Compound  Space group  Case  Functional  Result
Cl2Cs6F3H  C2/m, No. 12  -  r2SCAN+SOC  r2SCAN+SOC band gap 3.71 eV
MgTaF6  P-1  -  r2SCAN meta-GGA  depth of the other spin channel's band edge below the valence band maximum 6.15 eV; spin splitting between the conduction band edges 0.37 eV
CLaO  C2/m, No. 12  -  HSE06 hybrid DFT  calculated minimum vertical gap between the valence and conduction bands 4.33 eV
Ge9Sn  Imm2, No. 44  -  DFT (PBEsol)  mean atomic volume 23.9 Å³ per atom
zinc-blende InP  F-43m  Si on P's site, in the growth that favours it most  r2SCAN+rVV10 with HSE06 band edges  E_form (EF at midgap) 1.07 eV
AuNb5  Cmmm, No. 65  -  r2SCAN meta-GGA  N(EF) including spin-orbit coupling 0.83 per eV per atom
Cu2CoI4  Fmm2  -  SCAN0  calculated E_gap 3.62 eV
NiO4V  Imma, No. 74  -  r2SCAN+U  separation of the two highest valence bands in the VBM spin channel 0.35 eV
FrO2Tm  P6_3/mmc, No. 194  -  r2SCAN meta-GGA  electron effective mass 0.40 mₑ
perovskite CrO3Pu  -  -  HSE06 hybrid DFT  max abs(m) in Pu atomic spheres 4.43 μB; max abs(m) in Cr atomic spheres 2.41 μB
AgTe2Y  P3m1, No. 156  -  HSE06 hybrid DFT  calculated E_gap 1.78 eV
Li2YScGe2  P-4m2  -  r2SCAN meta-GGA  enthalpy of formation -0.64 eV/atom